Crystal	Space group	Theory	Remark	Result
N8 Ta1 Ti7	Fm-3m	DFT-r2SCAN	-	per-axis rms displacement of Ti atoms from equilibrium at 0 K 0.040 angstrom; per-axis rms displacement of Ta atoms from equilibrium at 0 K 0.027 angstrom; per-axis rms displacement of N atoms from equilibrium at 0 K 0.049 angstrom
half-Heusler TiPtSn(111) surface	-	r2SCAN+rVV10	-	specific surface energy 1.87 J/m2
amorphous Ge30Sn9Te61	-	r2SCAN with HSE06's shift	a learned potential made the glass	refractive index n at λ = 1550 nm 4.709
Pt1 S4 Sn1	P2/m	r2SCAN+rVV10	-	occupied S 3p band center relative to the valence band maximum -2.88 eV